Ta2AlC (0001) deposited on dicalcium germanide (001) was studied in r2SCAN+rVV10 (remark: this method failed a lab check: work of separation), where its interfacial work of separation equals 2.31 J m⁻².
Within r2SCAN+rVV10, ZrSeTe (P3m1) is found to have a volume of 28.3 Å^3/atom.
Bi3ScTi3O12 (Pc) was studied in r2SCAN shifted to the HSE06 gap + SOC, where its direct optical absorption onset E_onset at 1 μm⁻¹ equals 4.02 eV, its calculated onset–gap separation (E_onset − E_gap) equals 0.26 eV, its direct optical absorption onset E_onset at 10 μm⁻¹ equals 4.36 eV, its coefficient of direct absorption for 589 nm light equals 0.00 per μm and its ideal solar cell efficiency η (thickness L = 0.5 μm, direct absorption) equals 0.1 %.
tricalcium tungstate (010) deposited on phosphorus (010), coincidence cell 2 was studied in r2SCAN+rVV10, where its interfacial work of separation equals 0.565 J m⁻², its shortest interatomic distance across the interface equals 1.71 Å and its interface dipole potential step ΔV equals -1.63 eV.
Within r2SCAN meta-GGA, Sr3Ir4Si4 (I-43m) is found to have a mean net atomic charge of Sr from Bader analysis of 1.37 e, a mean net atomic charge of Ir from Bader analysis of -1.68 e and a mean net atomic charge of Si from Bader analysis of 0.65 e.
Fm-3m NaBr(100) on R3m BaTiO3(11-20) was studied in r2SCAN+rVV10, where its interfacial work of separation equals 0.409 J m⁻², its shortest interatomic distance across the interface equals 2.28 Å and its interface dipole potential step ΔV equals -0.460 eV.
A two-dimensional structure of Hf2TaS3Te3 (Cm) (1 monolayer) was studied in rVV10, where its cleaving energy equals 0.38 J m⁻².
Within rVV10, Hf3S4Se2 (Cm) is found to have a reciprocal of the direction-averaged inverse hole effective mass of 0.328 mₑ, a Voigt–Reuss–Hill shear modulus of 24.30 GPa, a Hill Young's modulus E_H of 60.03 GPa and a Poisson's ratio ν_H in the Hill approximation of 0.235.
Sr2AgO3 (Immm) was studied in r2SCAN meta-GGA, where its heat of formation equals -2.11 eV atom⁻¹.
Ti3Cr8Al (R3m) was studied in r2SCAN meta-GGA, where its Ti 3d electron count per atom (filled states) equals 2.8, its occupied Ti 3d band centre relative to E_F equals -1.38 eV, its Cr 3d electron count per atom (filled states) equals 5.2, its occupied Cr 3d band centre relative to E_F equals -1.80 eV, its Al 3p electron count per atom (filled states) equals 2.4 and its occupied Al 3p band centre relative to E_F equals -3.00 eV.
Within r2SCAN+U, MgCoO3 (P-1) (remark: without LO-TO splitting) is found to have an ω_max(Γ) of 687 cm^-1.
La2Co2SnGeC (Cm) was studied in r2SCAN meta-GGA, where its elastic constant C46 equals 20.4 GPa.
InPO4 (Cmcm) (on the lattice of BiPO4) was studied in r2SCAN meta-GGA, where its static relative permittivity equals 38.3.
Li_Be in Ag2BeSnSe4 (I-42m) (under the most favorable growth conditions for the defect) was studied in r2SCAN+rVV10 with HSE06 band edges, where its formation energy with the Fermi level at midgap equals 0.07 eV.
Within r2SCAN shifted to the HSE06 gap, Ba2BrF3 (P-3m1) is found to have a n_∞ of 1.68, an ε_∞ of 2.81, an index of refraction at 589 nm of 1.70, a long-wavelength refractive-index anisotropy of 0.001, a birefringence at a wavelength of 589 nm of 0.001 and an Abbe number (ν_d) of 52.
Ta2Se3 (P2_1/m) was studied in r2SCAN meta-GGA, where its bulk modulus B_0 equals 72 GPa.